Fr2RbFeF6 [Fm-3m] by r²SCAN+U → density of states effective mass for electrons 22 m_e, effective density of states in the conduction band at 300 K 2.7e+21 per cm³, separation between the lowest conduction band and the next one of the same spin 0.00 eV, ΔE from CBM to opposite-spin CBM 2.11 eV, hole mass 3.9 m_e, hole DOS effective mass 13 m_e
CsBiSn2Br8 [P-1] by r²SCAN+rVV10 → dNN(Sn–Br) 2.68 Å, dNN(Bi–Br) 2.85 Å, dNN(Cs–Br) 3.51 Å
ScTiCo2 [P4/mmm] by DFT-r2SCAN → interband contribution to ε2 at 0.5 eV 11, interband contribution to ε2 at 0.75 eV 4.1, interband contribution to ε2 at 1 eV 6.8, interband contribution to ε2 at 1.25 eV 13, interband contribution to ε2 at 1.5 eV 17, interband contribution to ε2 at 2 eV 19
LiSrP3O9 [P-1] by DFT-r2SCAN → Sr quadrupolar coupling constant CQ (absolute value) 55.9 MHz, highest zero-field quadrupole resonance frequency of the Sr nuclei 9.27 MHz